DFT results

r2SCAN+rVV10 run on single-layer SnO/VTe₂ interface finished: work of adhesion W_adh for rigid separation = 0.226 J/m², vertical distance between the monolayer and the surface = 3.794 Å, work function Φ of the contact = 4.818 eV, vacuum level shift on adding the 2D layer = -0.136 eV